DFT results

HfZr2TiO8 in Pm was studied in SevenNet-l3i5+D3(BJ) (machine-learned potential), where its unit cell volume equals 242.3 Å³ and its number of formula units Z equals 1.
KAuP2 in Cm was studied in AM05, where its unit cell volume equals 210.1 Å³ and its number of formula units Z equals 2.
UMgOs2 in Fm-3m was studied in PBE, where its unit cell volume (16 atoms) equals 281.8 Å³.
Within r2SCAN, ZnO in Pa-3 is found to have a unit cell volume (Z = 8) of 173.1 Å³.
HfZrCN in P4/mmm was studied in PET-OMAD-S (machine-learned potential), where its unit cell volume equals 48.04 Å³ and its number of formula units Z equals 1.
Li6Zn3N4 in P3m1 was studied in r2SCAN, where its unit cell volume equals 127.7 Å³, its number of formula units Z equals 1 and its volume per atom equals 9.820 Å³.
Within r2SCAN, CaIn2Si2 in C2/m is found to have a unit cell volume of 243.9 Å³ and a number of formula units Z of 2.
Pt2Ge in P63/mmc was studied in MACE-MPA-0 (machine-learned potential), where its unit cell volume equals 93.98 Å³ and its number of atoms in the cell equals 6.
Within PBEsol, IrNiCuAl in P4mm is found to have a unit cell volume (4 atoms) of 49.12 Å³.
TiZrNbN2 in R3m was studied in PBEsol, where its unit cell volume (hexagonal axes, 15 atoms) equals 186.1 Å³ and its volume per atom equals 12.41 Å³.
Within PET-OMAD-S (machine-learned potential), IrRhZnAl in P-43m is found to have a unit cell volume of 211.4 Å³ and a number of atoms in the cell of 16.
Within r2SCAN, IrSb in P63/mmc is found to have a unit cell volume (4 atoms) of 78.16 Å³.
Within r2SCAN, ordered Hf0.5Ti1.5N2Se in Cm is found to have a unit cell volume of 268.6 Å³ and a number of atoms in the cell of 20.
Sr2AgPdNi4Au4 in C2 was studied in PBEsol, where its unit cell volume (24 atoms) equals 423.9 Å³.
Within MACE-MPA-0+D3(BJ) (machine-learned potential), MgHg3SeTe3 in Cm is found to have a unit cell volume of 533.1 Å³ and a number of formula units Z of 2.
BaOsO3 in Pm-3m was studied in r2SCAN+SOC, where its unit cell volume (Z = 1) equals 65.01 Å³ and its volume per atom equals 13.00 Å³.
MgTlBiCl6 in P312 was studied in rVV10+SOC (remark: doubtful: it relaxed to a cell whose proportions differ from the given one's by over 8%), where its unit cell volume (9 atoms) equals 272.2 Å³ and its volume per atom equals 30.24 Å³.
Within r2SCAN, CdGeAs2 in Ama2 is found to have a unit cell volume of 823.0 Å³, a number of formula units Z of 8 and a volume per atom of 25.72 Å³.
C4H4CdN6S4 in C2/c was studied in r2SCAN+rVV10, where its unit cell volume (76 atoms) equals 1027 Å³.
Within PBEsol, CaHfPt10 in P6/mmm is found to have a unit cell volume of 208.9 Å³ and a number of formula units Z of 1.
Within PBE, Mn3Ni4Ge4 in Immm is found to have a unit cell volume of 301.6 Å³, a number of atoms in the cell of 22 and a volume per atom of 13.71 Å³.
ordered Cd0.25Hg0.75Te in Cm was studied in PBE, where its unit cell volume equals 593.1 Å³ and its number of atoms in the cell equals 16.
calcite-type CoCO3 was studied in PBEsol, where its unit cell volume (hexagonal axes, 30 atoms) equals 270.4 Å³.
Within r2SCAN+rVV10, skutterudite CeFe4P12 is found to have a unit cell volume (34 atoms) of 464.4 Å³.